| Crystal | Space group | Theory | Remark | Result |
|---|---|---|---|---|
| WHfSi2 | Imm2 | r2SCAN | - | unit cell volume (Z = 2) 129.1 Å³ |
| LuMn6Ge6 | P6/mmm | r2SCAN | - | unit cell volume 186.5 Å³; number of atoms in the cell 13 |
| W4Se7S | Cm | PBE+D3(BJ) | - | unit cell volume 469.6 Å³; number of atoms in the cell 24; volume per atom 19.57 Å³ |
| K2Ni2VS4 | P42/mcm | r2SCAN | - | unit cell volume (18 atoms) 361.8 Å³ |
| In3Al2Sb5 | R3m | PBEsol | - | unit cell volume (hexagonal axes) 972.8 Å³; number of formula units Z 3 |
| ZrTaAlC | P3m1 | LDA | - | unit cell volume (Z = 4) 242.1 Å³ |
| monoclinic Ba2BiSbO6 | - | HSE06 | - | unit cell volume 312.3 Å³; number of formula units Z 2; volume per atom 15.62 Å³ |
| KCuAgAs4 | F222 | r2SCAN | - | unit cell volume (56 atoms) 1312 Å³ |
| Cu2W4O11Te2 | Immm | r2SCAN | - | unit cell volume (38 atoms) 611.0 Å³; volume per atom 16.08 Å³ |
| Mg5Zn3S6SeTe | Cm | SCAN | - | unit cell volume 732.3 Å³; number of formula units Z 2 |
| CdZnS2 | R3m | PBEsol | - | unit cell volume (hexagonal axes) 263.1 Å³; number of formula units Z 3 |
| InGaAlN3 | Cmc21 | r2SCAN | - | unit cell volume (Z = 4) 295.4 Å³ |
| InBSbAs | P3m1 | PBE | - | unit cell volume (4 atoms) 94.80 Å³ |
| MgSn2BiAs | Cmc21 | MACE-MPA-0 (machine-learned potential) | - | unit cell volume (20 atoms) 561.5 Å³ |
| Y2Pd4P3 | I-4m2 | r2SCAN | - | unit cell volume 316.6 Å³; number of atoms in the cell 18 |
| I-Cu2WS4 | - | r2SCAN | - | unit cell volume (14 atoms) 311.6 Å³ |
| AgBiO2 | C2/m | MACE-MPA-0 (machine-learned potential) | - | unit cell volume (16 atoms) 314.6 Å³ |
| MoCo3Si4 | R3 | PBEsol | - | unit cell volume (hexagonal axes) 281.0 Å³; number of formula units Z 3 |
| NaPF6 | P21/c | r2SCAN | - | unit cell volume 209.0 Å³; number of atoms in the cell 16 |
| Bi4O4Se3 | Amm2 | r2SCAN | - | unit cell volume (Z = 2) 436.5 Å³ |
| Li2GeO3 | Cmc21 | HSE06 | - | unit cell volume (Z = 4) 254.9 Å³ |
| Nb4ZnAlN2 | P-6m2 | PBEsol | - | unit cell volume (8 atoms) 111.4 Å³; volume per atom 13.93 Å³ |
| Sb4Se5S | Pmn21 | SevenNet-0+D3(BJ) (machine-learned potential) | - | unit cell volume 514.9 Å³; number of atoms in the cell 20; volume per atom 25.74 Å³ |
| Cd2Ti4N3 | P63mc | r2SCAN | - | unit cell volume 229.0 Å³; number of formula units Z 2 |
| CoAl2 | Fm-3m | PBEsol | - | unit cell volume (12 atoms) 177.2 Å³; volume per atom 14.77 Å³ |
| 2H-VSe2 | - | r2SCAN+D4 | - | unit cell volume 124.3 Å³; number of atoms in the cell 6 |
| HfPb5C3Ge3 | P3m1 | PET-OMat-S (machine-learned potential) | - | unit cell volume (Z = 1) 288.3 Å³ |
| Ca3Ga4As | R-3m | r2SCAN | - | unit cell volume (hexagonal axes) 1088 Å³; number of atoms in the cell 48; volume per atom 22.67 Å³ |
| Ag2Li2Ta3NbO12 | R3 | PET-OMat-S (machine-learned potential) | - | unit cell volume (hexagonal axes) 715.2 Å³; number of formula units Z 3 |
| Sn2TeBr2 | R-3m | rev-vdW-DF2 | - | unit cell volume (hexagonal axes) 502.2 Å³; number of formula units Z 3 |
| CaCdSi2O6 | C2/c | SevenNet-l3i5 (machine-learned potential) | - | unit cell volume 509.6 Å³; number of atoms in the cell 40 |
| Rb2SnCl4 | C2/m | PET-OMat-S (machine-learned potential) | doubtful: it relaxed to a cell whose proportions differ from the given one's by over 8% | unit cell volume 479.6 Å³; number of atoms in the cell 14; volume per atom 34.26 Å³ |